First-principles data

With HSE06, we obtain for a neutral nitrogen vacancy (V_N) (site 3 of 8) in GaAl₇N₈ (space group Pm, No. 6) (32-site supercell) (remark: doubtful) a net spin moment of the cell of 0.500 μB and a largest spin moment on one atom of 0.045 μB.
Calculations on LiNd₂RuO₆ (space group P2₁/c, No. 14) with r2SCAN (remark: 4f levels left out) yield a computed band gap of 1.27 eV.
With r2SCAN+rVV10, we obtain for double perovskite Sr₂CoNbO₆ (space group Fm-3m, No. 225) a volume of 11.6 Å³/atom.
With MACE-MPA-0 (machine-learned potential), we obtain for RbLiTa₂O₆ (space group R32, No. 155) a lowest optical phonon at the zone centre (negative if imaginary) of -202.8 cm⁻¹.
With r2SCAN, we obtain for Nb₃Ru₂CuSn₃ (space group Imm2, No. 44) a net moment of 0.00 μB/atom.
With PBEsol, we obtain for niccolite (nickel arsenide) (+2% equibiaxial strain in (11-20), other strain components zero) a mean distance to the nearest neighbour of 2.446 Å, a shortest distance from Ni to its first shell of neighbours of 2.446 Å and a longest distance from Ni to its first shell of neighbours of 2.520 Å.
With r2SCAN, we obtain for Na2BaUOS4 (space group Imm2) an energy of formation of -1.88 eV/atom.
With r2SCAN+rVV10, we obtain for NbSb (space group P63/mmc) a volume of 20.9 Å³/atom.
With PBE, we obtain for InScN₂ (space group R3m, No. 160) a computed smallest direct gap of 1.305 eV.
With r2SCAN, we obtain for Na3AsS4 (space group I-43m) a density of 2.59 g/cm³, an energy above competing phases of -26 meV/atom and a cohesive energy of 3.16 eV/atom.
Calculations on CuMg₂SbS₄ (space group R3m, No. 160) with r2SCAN+rVV10 yield a volume of 19.0 Å³/atom.
With rev-vdW-DF2, we obtain for Tl₂BrF (space group R-3m, No. 166) a volume of 28.2 Å³/atom.
Calculations on LiCaF₃ (space group Cmcm, No. 63) with HSE06 yield a computed band gap of 10.26 eV.
With r2SCAN+rVV10, we obtain for RbNaPtSe₂ (space group Cmc2₁, No. 36) an energy of formation of -0.97 eV/atom.
With r2SCAN with the coupling to phonons, we obtain for CaPdSi₃ (space group Cmm2, No. 35) a Sommerfeld coefficient γ in r2SCAN of 4.87 mJ/(mol K²).
With PBEsol, we obtain for willemite-II Si3N4 (space group I-43d) (-1.5% biaxial strain in the (001) plane, other dimensions held) a static permittivity of 9.6. In the lab, unstrained Si3N4 (amorphous) shows a static permittivity of 7.5.